Computed values

Q: What does r²SCAN give for AgSn in Pm-3m?
A: The density of states within about 0.2 eV of the Fermi level is 0.334 states/eV per atom and the mean Fermi velocity is 12.80 10⁵ m/s.

Task: estimate the G0W0@r²SCAN result for hexagonal yttrium monoaluminate (on the r2SCAN structure).
Answer: computed least direct gap 6.58 eV

Task: estimate the r²SCAN+rVV10 result for C14H8O2 in P21/c, #14.
Answer: electron density of states mass 9.5 m_e, effective density of conduction states at 300 K 7.3e+20 per cm³, distance to the next conduction band 0.00 eV, hole mass 8.2 m_e, hole density of states mass 7.6 m_e and effective density of valence states at 300 K 5.3e+20 per cm³

Task: estimate the r²SCAN result for La2Pd3Ag6 in P-62m.
Answer: states at the Fermi level per eV per atom of its element (La 5d) 0.57, states at the Fermi level per eV per atom of its element (La 4f) 0.089, states at the Fermi level per eV per atom of its element (Pd 4d) 0.15 and states at the Fermi level per eV per atom of its element (Ag 4d) 0.039

Q: What does r²SCAN give for NbCuGeSi in P4/nmm?
A: The field gradient Vzz (Nb) is -3.24 ×10²¹ V/m², the field gradient's asymmetry (Nb) is 0.00, the quadrupole coupling size (Nb) is 25.1 MHz, the highest NQR line (Nb) is 4.18 MHz, the field gradient Vzz (Cu) is 2.47 ×10²¹ V/m² and the field gradient's asymmetry (Cu) is 0.00.

Task: estimate the r²SCAN+rVV10 result for fcc Au(111)/rhombohedral CuGaO2(11-20), fit 3 (remark: this method failed a lab check: work of separation).
Answer: work of separation 1.25 J/m²

Task: estimate the r²SCAN+rVV10 result for Na5InCl8 in Cmmm, #65.
Answer: electrons per atom (filled shells, In 5s) 0.8, band centre from the valence band top (filled shells, In 5s) -5.58 eV, electrons per atom (filled shells, In 5p) 1.4, electrons per atom (filled shells, Cl 3p) 5.6 and band centre from the valence band top (filled shells, Cl 3p) -1.05 eV

Q: What does MS-PBEl give for AgCo2Al3 in P4/mmm, #123?
A: The formation energy is -0.46 eV/atom.